DFT results

Task: estimate the SevenNet-l3i5+D3(BJ) (machine-learned potential) result for Ag₅FCl₄ [I4/mmm, tetragonal].
Answer: conventional cell volume 428.0 Å³, number of atoms in the cell 20 and volume per atom 21.40 Å³

Q: What does HISS give for HgLi₂SiSe₄ [I4̄2m, tetragonal]?
A: The unit-cell volume (Z = 2) is 378.2 Å³.

Task: estimate the BLYP+SOC result for CuFr₄Br₃ [Cmmm, orthorhombic].
Answer: cell volume V 929.6 Å³ and number of formula units Z 2

Q: What does r2SCAN give for ReThB₄ [Cmmm, orthorhombic]?
A: The volume of the unit cell is 267.6 Å³ and the number of atoms in the cell is 24.

Task: estimate the r2SCAN result for PdCoTi₄ [P4/mmm, tetragonal].
Answer: volume of the conventional unit cell (6 atoms) 91.01 Å³

Task: estimate the PET-MAD-S 1.6 (machine-learned potential) result for InCd₂SbS₄Br₂ [Cm, monoclinic].
Answer: cell volume 539.6 Å³ and number of atoms in the cell 20

Q: What does r2SCAN give for NpRh₃K₃S₈ [R3̄m, rhombohedral]?
A: The volume of the conventional unit cell (hexagonal axes) is 984.2 Å³ and the number of formula units Z is 3.

Task: estimate the PBEsol result for Mg₂Li₂SbAs [P4mm, tetragonal].
Answer: cell volume V 131.0 Å³ and number of formula units Z 1

Q: What does r2SCAN give for WTa₂Rb₂TeO₁₂ [C2/m, monoclinic]?
A: The conventional cell volume is 549.7 Å³, the number of formula units Z is 2 and the volume per atom is 15.27 Å³.

Q: What does PBE+U give for MnLi₃Na₃O₄ [P6₃mc, hexagonal]?
A: The cell volume V (Z = 2) is 256.5 Å³ and the volume per atom is 11.66 Å³.

Task: estimate the PBEsol result for hafnium silicon telluride [P4/nmm, tetragonal].
Answer: cell volume (Z = 2) 126.2 Å³

Q: What does PBEsol give for Cr₄Mg₄P₄BrCl₃ [Imm2, orthorhombic]?
A: The volume of the unit cell is 727.4 Å³ and the number of atoms in the cell is 32.

Task: estimate the PBE+D3(BJ) result for Ge₄S₅Se₃ [P3m1, trigonal].
Answer: cell volume V 244.1 Å³, number of formula units Z 1 and volume per atom 20.34 Å³

Task: estimate the PET-OMat-S (machine-learned potential) result for VMn3In2C2 [P3m1].
Answer: unit-cell volume 102.9 Å³ and number of atoms in the cell 8

Task: estimate the r2SCAN result for Fe6CoGe [R3m].
Answer: volume of the conventional unit cell (hexagonal axes) 281.5 Å³ and number of atoms in the cell 24

Task: estimate the HSE06 result for SrAgGe3 [I4mm].
Answer: volume of the conventional unit cell (Z = 2) 220.6 Å³